Calculated properties

formula & space group & functional & result \\
\hline
Tm$_2$Co$_3$Si & P6$_3$/mmc, hexagonal & r2SCAN meta-GGA & elongation of the equilibrium shape 1; flatness of the equilibrium shape 1.067; mean surface energy of the equilibrium shape 1.66 J/m²; formation energy of a 5 nm particle -0.242 eV per atom; sphericity of the equilibrium shape 0.96 \\
Sc$_3$IrO & Cmcm, orthorhombic & r2SCAN meta-GGA & elongation of the equilibrium shape 1.12; flatness of the equilibrium shape 1.06; share of the equilibrium shape on its main form of face 26 %; mean surface energy of the equilibrium shape 1.396 J/m²; formation energy of a 5 nm particle -1.602 eV per atom; sphericity of the equilibrium shape 0.95 \\